First-principles data

dashkovaite (magnesium formate dihydrate) (C2H6MgO6)
functional: r2SCAN+rVV10
isochoric heat capacity (50 K): 32 J/(mol K)
isochoric heat capacity (100 K): 84 J/(mol K)
isochoric heat capacity (200 K): 146 J/(mol K)
isochoric heat capacity (298 K): 184 J/(mol K)
isochoric heat capacity (600 K): 255 J/(mol K)
isochoric heat capacity (1000 K): 302 J/(mol K)

Ni3Sn4 [R-3m]
functional: r2SCAN
isochoric heat capacity (50 K): 58.8 J/(mol K)
isochoric heat capacity (100 K): 121.8 J/(mol K)
isochoric heat capacity (200 K): 158.2 J/(mol K)
isochoric heat capacity (298 K): 166.6 J/(mol K)
isochoric heat capacity (600 K): 172.9 J/(mol K)
isochoric heat capacity (1000 K): 173.6 J/(mol K)
observed: Ni3Sn4 (C2/m): heat capacity 177 J/(mol K) (298 K)

Bi4Ti3O12 [Cc]
functional: r2SCAN
isochoric heat capacity (50 K): 84 J/(mol K)
isochoric heat capacity (100 K): 179 J/(mol K)
isochoric heat capacity (200 K): 312 J/(mol K)
isochoric heat capacity (298 K): 380 J/(mol K)
isochoric heat capacity (600 K): 445 J/(mol K)
isochoric heat capacity (1000 K): 464 J/(mol K)

AgIrAsO6 [P-31c, trigonal]
functional: r2SCAN
isochoric heat capacity (50 K): 31.5 J/(mol K)
isochoric heat capacity (100 K): 70.2 J/(mol K)
isochoric heat capacity (200 K): 132.3 J/(mol K)
isochoric heat capacity (298 K): 169.2 J/(mol K)
isochoric heat capacity (600 K): 207.0 J/(mol K)
isochoric heat capacity (1000 K): 217.8 J/(mol K)

MgZnS2 [Cm, monoclinic]
functional: r2SCAN
isochoric heat capacity (50 K): 20.0 J/(mol K)
isochoric heat capacity (100 K): 46.8 J/(mol K)
isochoric heat capacity (200 K): 77.6 J/(mol K)
isochoric heat capacity (298 K): 88.4 J/(mol K)
isochoric heat capacity (600 K): 96.8 J/(mol K)
isochoric heat capacity (1000 K): 98.8 J/(mol K)

MnTiGeO6 [P42nm, tetragonal]
functional: r2SCAN+U
isochoric heat capacity (50 K): 9.0 J/(mol K)
isochoric heat capacity (100 K): 44.1 J/(mol K)
isochoric heat capacity (200 K): 115.2 J/(mol K)
isochoric heat capacity (298 K): 157.5 J/(mol K)
isochoric heat capacity (600 K): 203.4 J/(mol K)
isochoric heat capacity (1000 K): 216.0 J/(mol K)

Li2MoO3(TeO3) [P21/c]
functional: r2SCAN
isochoric heat capacity (50 K): 29 J/(mol K)
isochoric heat capacity (100 K): 76 J/(mol K)
isochoric heat capacity (200 K): 148 J/(mol K)
isochoric heat capacity (298 K): 186 J/(mol K)
isochoric heat capacity (600 K): 228 J/(mol K)
isochoric heat capacity (1000 K): 241 J/(mol K)

In5GaS8 [I-4, tetragonal]
functional: r2SCAN
isochoric heat capacity (50 K): 120 J/(mol K)
isochoric heat capacity (100 K): 223 J/(mol K)
isochoric heat capacity (200 K): 304 J/(mol K)
isochoric heat capacity (298 K): 326 J/(mol K)
isochoric heat capacity (600 K): 343 J/(mol K)
isochoric heat capacity (1000 K): 347 J/(mol K)

MnPt4 [I4/m, tetragonal]
functional: r2SCAN
isochoric heat capacity (50 K): 51.0 J/(mol K)
isochoric heat capacity (100 K): 94.0 J/(mol K)
isochoric heat capacity (200 K): 115.5 J/(mol K)
isochoric heat capacity (298 K): 120.5 J/(mol K)
isochoric heat capacity (600 K): 123.5 J/(mol K)
isochoric heat capacity (1000 K): 124.5 J/(mol K)

I-copper tungsten selenide (Cu2WSe4)
functional: r2SCAN+rVV10
isochoric heat capacity (50 K): 59.5 J/(mol K)
isochoric heat capacity (100 K): 113.4 J/(mol K)
isochoric heat capacity (200 K): 153.3 J/(mol K)
isochoric heat capacity (298 K): 164.5 J/(mol K)
isochoric heat capacity (600 K): 172.2 J/(mol K)
isochoric heat capacity (1000 K): 173.6 J/(mol K)

K2CuBr3 [Pnma]
functional: r2SCAN+rVV10
isochoric heat capacity (50 K): 79.8 J/(mol K)
isochoric heat capacity (100 K): 123.6 J/(mol K)
isochoric heat capacity (200 K): 142.2 J/(mol K)
isochoric heat capacity (298 K): 146.4 J/(mol K)
isochoric heat capacity (600 K): 148.8 J/(mol K)
isochoric heat capacity (1000 K): 149.4 J/(mol K)

silicon tetrafluoride (SiF4) [I-43m, cubic]
functional: r2SCAN+rVV10
isochoric heat capacity (50 K): 33.0 J/(mol K)
isochoric heat capacity (100 K): 53.0 J/(mol K)
isochoric heat capacity (200 K): 76.5 J/(mol K)
isochoric heat capacity (298 K): 90.5 J/(mol K)
isochoric heat capacity (600 K): 111.0 J/(mol K)
isochoric heat capacity (1000 K): 119.0 J/(mol K)

Ca5Ge3H [I4/mcm, tetragonal]
functional: r2SCAN
isochoric heat capacity (50 K): 65.7 J/(mol K)
isochoric heat capacity (100 K): 140.4 J/(mol K)
isochoric heat capacity (200 K): 183.6 J/(mol K)
isochoric heat capacity (298 K): 198.0 J/(mol K)
isochoric heat capacity (600 K): 215.1 J/(mol K)
isochoric heat capacity (1000 K): 220.5 J/(mol K)

NaPr2IrO6 [P21/c]
functional: r2SCAN
isochoric heat capacity (50 K): 38 J/(mol K)
isochoric heat capacity (100 K): 90 J/(mol K)
isochoric heat capacity (200 K): 164 J/(mol K)
isochoric heat capacity (298 K): 200 J/(mol K)
isochoric heat capacity (600 K): 235 J/(mol K)
isochoric heat capacity (1000 K): 244 J/(mol K)

NiCrO(PO4) [C2/c]
functional: r2SCAN+U
isochoric heat capacity (50 K): 11.2 J/(mol K)
isochoric heat capacity (100 K): 44.8 J/(mol K)
isochoric heat capacity (200 K): 100.0 J/(mol K)
isochoric heat capacity (298 K): 132.8 J/(mol K)
isochoric heat capacity (600 K): 174.4 J/(mol K)
isochoric heat capacity (1000 K): 189.6 J/(mol K)

SrPdVO5 [P-1, triclinic]
functional: r2SCAN
isochoric heat capacity (50 K): 28.0 J/(mol K)
isochoric heat capacity (100 K): 72.8 J/(mol K)
isochoric heat capacity (200 K): 125.6 J/(mol K)
isochoric heat capacity (298 K): 152.8 J/(mol K)
isochoric heat capacity (600 K): 184.0 J/(mol K)
isochoric heat capacity (1000 K): 193.6 J/(mol K)

HgSbP [P3m1, trigonal]
functional: r2SCAN+rVV10
isochoric heat capacity (50 K): 37.5 J/(mol K)
isochoric heat capacity (100 K): 56.4 J/(mol K)
isochoric heat capacity (200 K): 68.7 J/(mol K)
isochoric heat capacity (298 K): 72.0 J/(mol K)
isochoric heat capacity (600 K): 74.1 J/(mol K)
isochoric heat capacity (1000 K): 74.7 J/(mol K)

Fe2Pt2O7 [Fd-3m, cubic]
functional: r2SCAN+U
isochoric heat capacity (50 K): 26 J/(mol K)
isochoric heat capacity (100 K): 79 J/(mol K)
isochoric heat capacity (200 K): 156 J/(mol K)
isochoric heat capacity (298 K): 201 J/(mol K)
isochoric heat capacity (600 K): 251 J/(mol K)
isochoric heat capacity (1000 K): 265 J/(mol K)

erbium oxyselenide (Er2O2Se) [P-3m1, trigonal]
functional: r2SCAN
isochoric heat capacity (50 K): 26.0 J/(mol K)
isochoric heat capacity (100 K): 59.0 J/(mol K)
isochoric heat capacity (200 K): 92.5 J/(mol K)
isochoric heat capacity (298 K): 107.0 J/(mol K)
isochoric heat capacity (600 K): 119.5 J/(mol K)
isochoric heat capacity (1000 K): 123.0 J/(mol K)

Rb2LiLa(BO3)2 [P21/c, monoclinic]
functional: r2SCAN
isochoric heat capacity (50 K): 60 J/(mol K)
isochoric heat capacity (100 K): 119 J/(mol K)
isochoric heat capacity (200 K): 176 J/(mol K)
isochoric heat capacity (298 K): 211 J/(mol K)
isochoric heat capacity (600 K): 263 J/(mol K)
isochoric heat capacity (1000 K): 283 J/(mol K)

monoclinic FePO4 [P21/c]
functional: r2SCAN+U
isochoric heat capacity (50 K): 15.0 J/(mol K)
isochoric heat capacity (100 K): 40.2 J/(mol K)
isochoric heat capacity (200 K): 76.2 J/(mol K)
isochoric heat capacity (298 K): 97.8 J/(mol K)
isochoric heat capacity (600 K): 129.0 J/(mol K)
isochoric heat capacity (1000 K): 141.0 J/(mol K)

CaAl2S4 [Pnma]
functional: r2SCAN
isochoric heat capacity (50 K): 25.2 J/(mol K)
isochoric heat capacity (100 K): 74.9 J/(mol K)
isochoric heat capacity (200 K): 130.9 J/(mol K)
isochoric heat capacity (298 K): 151.9 J/(mol K)
isochoric heat capacity (600 K): 168.0 J/(mol K)
isochoric heat capacity (1000 K): 172.2 J/(mol K)

Mg5ZnN4 [Pmmn, orthorhombic]
functional: r2SCAN
isochoric heat capacity (50 K): 17 J/(mol K)
isochoric heat capacity (100 K): 63 J/(mol K)
isochoric heat capacity (200 K): 145 J/(mol K)
isochoric heat capacity (298 K): 189 J/(mol K)
isochoric heat capacity (600 K): 231 J/(mol K)
isochoric heat capacity (1000 K): 243 J/(mol K)

Mg3Sb2 [P-3m1]
functional: r2SCAN+rVV10
isochoric heat capacity (50 K): 43.5 J/(mol K)
isochoric heat capacity (100 K): 83.0 J/(mol K)
isochoric heat capacity (200 K): 110.5 J/(mol K)
isochoric heat capacity (298 K): 118.0 J/(mol K)
isochoric heat capacity (600 K): 123.0 J/(mol K)
isochoric heat capacity (1000 K): 124.0 J/(mol K)
observed: heat capacity 124 J/(mol K) (298 K)